Calculated properties

r2SCAN+rVV10 predicts that C2H12Br4HgN2O (P21/m) has a N 2p PDOS per atom integrated over occupied states of 3.9, an occupied N 2p band centre relative to the VBM of -8.00 eV, a H 1s PDOS per atom integrated over occupied states of 0.5, an occupied H 1s band centre relative to the VBM of -6.69 eV, a Hg 5d PDOS per atom integrated over occupied states of 10 and an occupied Hg 5d band centre relative to the VBM of -5.31 eV. r²SCAN predicts that GdCo3Ga2 (P6/mmm) has a Gd 5d PDOS per atom integrated over occupied states of 2.3, a DOS-weighted average of E − E_F over occupied Gd 5d states of -2.91 eV, a Gd 4f PDOS per atom integrated over occupied states of 7.0, a DOS-weighted average of E − E_F over occupied Gd 4f states of -5.11 eV, a Co 3d PDOS per atom integrated over occupied states of 7.8 and a DOS-weighted average of E − E_F over occupied Co 3d states of -2.34 eV. r2SCAN+U predicts that LaCrTeO6 (P-31c) has a Te 5s PDOS per atom integrated over occupied states of 0.7, an occupied Te 5s band centre relative to the VBM of -9.74 eV, a Te 5p PDOS per atom integrated over occupied states of 1.2, an occupied Te 5p band centre relative to the VBM of -5.99 eV, an O 2p PDOS per atom integrated over occupied states of 4.9 and an occupied O 2p band centre relative to the VBM of -3.10 eV. r2SCAN+U predicts that CuNiCr2O8 (C2/m) has a Cu 3d PDOS per atom integrated over occupied states of 9.1, an occupied Cu 3d band centre relative to the VBM of -3.62 eV, a Ni 3d PDOS per atom integrated over occupied states of 8.1, an occupied Ni 3d band centre relative to the VBM of -2.78 eV, a Cr 3d PDOS per atom integrated over occupied states of 3.9 and an occupied Cr 3d band centre relative to the VBM of -4.29 eV. r2SCAN+U predicts that K3Cr(AsO4)2 (P-3m1) has an As 4p PDOS per atom integrated over occupied states of 1.2, an occupied As 4p band centre relative to the VBM of -4.82 eV, an O 2p PDOS per atom integrated over occupied states of 5.1 and an occupied O 2p band centre relative to the VBM of -2.48 eV. r²SCAN predicts that WCr3B2 (Fmm2) has a W 5d PDOS per atom integrated over occupied states of 4.9, a DOS-weighted average of E − E_F over occupied W 5d states of -3.47 eV, a Cr 3d PDOS per atom integrated over occupied states of 5.1, a DOS-weighted average of E − E_F over occupied Cr 3d states of -2.40 eV, a B 2p PDOS per atom integrated over occupied states of 2.6 and a DOS-weighted average of E − E_F over occupied B 2p states of -4.45 eV. r2SCAN+rVV10 gives C4H9Br3FMnN (P21) a N 2p PDOS per atom integrated over occupied states of 3.6, an occupied N 2p band centre relative to the VBM of -8.15 eV, a H 1s PDOS per atom integrated over occupied states of 0.6, an occupied H 1s band centre relative to the VBM of -6.43 eV, a Mn 3d PDOS per atom integrated over occupied states of 5.3 and an occupied Mn 3d band centre relative to the VBM of -2.24 eV. r²SCAN gives LaSc2Ir2 (I4/mmm) a La 5d PDOS per atom integrated over occupied states of 2.0, a DOS-weighted average of E − E_F over occupied La 5d states of -2.66 eV, a La 4f PDOS per atom integrated over occupied states of 0.2, a DOS-weighted average of E − E_F over occupied La 4f states of -2.13 eV, a Sc 3d PDOS per atom integrated over occupied states of 1.8 and a DOS-weighted average of E − E_F over occupied Sc 3d states of -2.11 eV. r²SCAN predicts that MgRuGa (Pmmm) has a Ru 4d PDOS per atom integrated over occupied states of 7.7, a DOS-weighted average of E − E_F over occupied Ru 4d states of -2.15 eV, a Ga 4s PDOS per atom integrated over occupied states of 1.2, a DOS-weighted average of E − E_F over occupied Ga 4s states of -6.61 eV, a Ga 4p PDOS per atom integrated over occupied states of 2.3 and a DOS-weighted average of E − E_F over occupied Ga 4p states of -3.08 eV. r²SCAN predicts that CuNiMn4Se8 (F-43m) has a Se 4p PDOS per atom integrated over occupied states of 4.7 and a DOS-weighted average of E − E_F over occupied Se 4p states of -3.49 eV. r2SCAN+U predicts that Y2AlVO6 (P21/c) has an O 2p PDOS per atom integrated over occupied states of 5.0 and an occupied O 2p band centre relative to the VBM of -4.08 eV. r²SCAN predicts that YCuGa (P-6m2) has an Y 4d PDOS per atom integrated over occupied states of 2.1, a DOS-weighted average of E − E_F over occupied Y 4d states of -2.32 eV, a Cu 3d PDOS per atom integrated over occupied states of 9.7, a DOS-weighted average of E − E_F over occupied Cu 3d states of -3.21 eV, a Ga 4s PDOS per atom integrated over occupied states of 1.2 and a DOS-weighted average of E − E_F over occupied Ga 4s states of -6.49 eV. r2SCAN+rVV10 predicts that Cs2PtCl3F (Amm2) has a F 2p PDOS per atom integrated over occupied states of 5.7 and an occupied F 2p band centre relative to the VBM of -3.89 eV. r²SCAN predicts that YPd4As2 (Cmmm) has an Y 4d PDOS per atom integrated over occupied states of 1.9, a DOS-weighted average of E − E_F over occupied Y 4d states of -3.00 eV, a Pd 4d PDOS per atom integrated over occupied states of 9.3, a DOS-weighted average of E − E_F over occupied Pd 4d states of -3.14 eV, an As 4s PDOS per atom integrated over occupied states of 1.5 and a DOS-weighted average of E − E_F over occupied As 4s states of -12.35 eV. r2SCAN+U predicts that Na2CuP2O7 (P21/c) has a Cu 3d PDOS per atom integrated over occupied states of 9.2, an occupied Cu 3d band centre relative to the VBM of -3.06 eV, a P 3p PDOS per atom integrated over occupied states of 1.1, an occupied P 3p band centre relative to the VBM of -5.11 eV, an O 2p PDOS per atom integrated over occupied states of 5.1 and an occupied O 2p band centre relative to the VBM of -2.80 eV. r2SCAN+rVV10 gives Sc4Bi3Te (Cmmm) a Te 5s PDOS per atom integrated over occupied states of 1.7, a DOS-weighted average of E − E_F over occupied Te 5s states of -12.71 eV, a Te 5p PDOS per atom integrated over occupied states of 4.7 and a DOS-weighted average of E − E_F over occupied Te 5p states of -4.39 eV. r2SCAN+U gives CoCrF5 (Immm) a Co 3d PDOS per atom integrated over occupied states of 7.1, an occupied Co 3d band centre relative to the VBM of -2.53 eV, a Cr 3d PDOS per atom integrated over occupied states of 3.8, an occupied Cr 3d band centre relative to the VBM of -2.19 eV, a F 2p PDOS per atom integrated over occupied states of 5.7 and an occupied F 2p band centre relative to the VBM of -3.93 eV. r²SCAN predicts that Ba2Ru2Ge2N (C2/m) has a Ge 4p PDOS per atom integrated over occupied states of 3.1, a DOS-weighted average of E − E_F over occupied Ge 4p states of -2.65 eV, a N 2p PDOS per atom integrated over occupied states of 4.0 and a DOS-weighted average of E − E_F over occupied N 2p states of -5.14 eV. r²SCAN predicts that AlSiAs3 (Pnma) has an Al 3p PDOS per atom integrated over occupied states of 1.9, a Si 3p PDOS per atom integrated over occupied states of 2.5, an As 4s PDOS per atom integrated over occupied states of 1.6, an occupied As 4s band centre relative to the VBM of -11.20 eV, an As 4p PDOS per atom integrated over occupied states of 3.6 and an occupied As 4p band centre relative to the VBM of -3.63 eV. r²SCAN gives La2Zn4SnGe3 (P-4m2) a Ge 4p PDOS per atom integrated over occupied states of 3.5 and a DOS-weighted average of E − E_F over occupied Ge 4p states of -3.43 eV. r2SCAN+rVV10 predicts that W3Te2Se4 (P3m1) has a Se 4p PDOS per atom integrated over occupied states of 4.3 and an occupied Se 4p band centre relative to the VBM of -4.00 eV. r²SCAN predicts that CaSO4 (I41/amd) has a S 3p PDOS per atom integrated over occupied states of 1.2, an occupied S 3p band centre relative to the VBM of -6.15 eV, an O 2p PDOS per atom integrated over occupied states of 5.0 and an occupied O 2p band centre relative to the VBM of -2.76 eV. r²SCAN predicts that Ni8Sn2Sb (Immm) has a Ni 3d PDOS per atom integrated over occupied states of 8.9, a DOS-weighted average of E − E_F over occupied Ni 3d states of -1.85 eV, a Sn 5s PDOS per atom integrated over occupied states of 1.4, a DOS-weighted average of E − E_F over occupied Sn 5s states of -8.43 eV, a Sn 5p PDOS per atom integrated over occupied states of 3.0 and a DOS-weighted average of E − E_F over occupied Sn 5p states of -4.04 eV. r2SCAN+U gives CdMn2SnO6 (R3) a Sn 5p PDOS per atom integrated over occupied states of 0.9, an occupied Sn 5p band centre relative to the VBM of -5.01 eV, an O 2p PDOS per atom integrated over occupied states of 5.1 and an occupied O 2p band centre relative to the VBM of -3.72 eV.